Within PET-MAD-S 1.6 (machine-learned potential), Ag3Hg2In3Te6Se2 (P1, No. 1) is found to have a unit cell volume (16 atoms) of 524.9 Å³ and a volume per atom of 32.80 Å³.

Within PET-OMat-S (machine-learned potential), PtCu4Ni2 (P-1, No. 2) is found to have a unit cell volume of 84.58 Å³ and a number of formula units Z of 1.

Within r²SCAN, CaMn2O5 (Pmmn) (remark: not the ground state) is found to have a unit cell volume of 166.8 Å³ and a number of formula units Z of 2.

Zn2As2O7 (C2/c) was studied in PBEsol, where its unit-cell volume (Z = 4) equals 547.2 Å³.

Within PBEsol, Ag3PS4 (P-43m) is found to have a unit cell volume (Z = 1) of 167.1 Å³.

Sr10Ce2Cu3O6N6 (C2/m, No. 12) was studied in r²SCAN, where its unit cell volume (Z = 2) equals 934.7 Å³.

Within r2SCAN+rVV10, ZnSnF6 (Fm-3m, No. 225) is found to have a unit-cell volume (Z = 4) of 498.6 Å³.

Li3Ir (Pnma, No. 62) was studied in r²SCAN, where its cell volume V equals 225.1 Å³ and its number of atoms in the cell equals 16.

Within PBEsol, In4AlSb5 (I-4m2) is found to have a cell volume of 669.7 Å³ and a number of formula units Z of 2.

ZnCd2C3N6 (C2/m, No. 12) was studied in PBEsol, where its unit cell volume (24 atoms) equals 290.8 Å³ and its volume per atom equals 12.12 Å³.

Within PET-OMat-S (machine-learned potential), IrWO5 (Amm2) is found to have a cell volume V of 190.6 Å³, a number of atoms in the cell of 14 and a volume per atom of 13.62 Å³.

KTl2 (Fd-3m, No. 227) was studied in r²SCAN, where its unit cell volume (Z = 8) equals 808.1 Å³.

Within LDA, In3AlAs4 (Cc) is found to have a unit cell volume of 835.7 Å³, a number of atoms in the cell of 32 and a volume per atom of 26.12 Å³.

Hf4CN3 (I4/mmm, No. 139) was studied in PET-OMat-S (machine-learned potential), where its unit cell volume (16 atoms) equals 190.3 Å³.

Within r²SCAN, TaMoRu3Co3 (P4mm, No. 99) is found to have a unit cell volume of 103.3 Å³, a number of formula units Z of 1 and a volume per atom of 12.91 Å³.

HoCo9Hg2 (P4/mbm, No. 127) was studied in PBE, where its unit cell volume (Z = 2) equals 331.9 Å³.